According to DFT (r2SCAN), cubic AlB3N4 [P-43m, #215] has a lowest optical phonon at the zone centre (negative if imaginary) of 473.0 cm⁻¹, a mean lattice thermal conductivity at 300 K of 135.3 W/(m K) and a mean lattice thermal conductivity at 300 K with a single isotope of each element of 143.2 W/(m K).

At the DFT (r2SCAN) level, cubic PtOs4Hf [F-43m, #216] shows a lowest optical phonon at the zone centre (negative if imaginary) of -53.68 cm⁻¹.

According to r2SCAN+rVV10, trigonal VWSe2Te2 [P3m1, #156] has a lowest optical phonon at the zone centre (negative if imaginary) of 22.01 cm⁻¹.

At the DFT (r2SCAN) level, orthorhombic Cu2GeSe3 (+1% biaxial strain in the (001) plane) shows a lowest optical phonon at the zone centre (negative if imaginary) of 53.36 cm⁻¹.